Calculated properties

| formula | symmetry | functional | remark | r2SCAN+U phonon thermal conductivity in the a direction at 300 K from Boltzmann transport theory [W m⁻¹ K⁻¹] | lattice thermal conductivity along the b axis at 300 K (BTE, r2SCAN+U) [W m⁻¹ K⁻¹] | κL along c at 300 K (r2SCAN+U, phonon BTE) [W m⁻¹ K⁻¹] | r2SCAN+U Boltzmann-transport lattice thermal conductivity κl along the highest-κ direction at 300 K [W m⁻¹ K⁻¹] | κl,avg (300 K, isotopically pure, BTE, r²SCAN+U) [W m⁻¹ K⁻¹] |
|---|---|---|---|---|---|---|---|---|
| Sr6YMn(BO3)6 | P-1 | r2SCAN+U | without scattering by spins | 1.95 | 1.91 | 1.84 | 2.06 | 1.94 |
| MgV5O12 | P1 | r2SCAN+U | without scattering by spins | 2.87 | 2.03 | 2.11 | 2.91 | 2.28 |
| Mg2FeO4 | Cmmm | r2SCAN+U | without scattering by spins | 16.36 | 14.63 | 40.10 | 40.10 | 24.59 |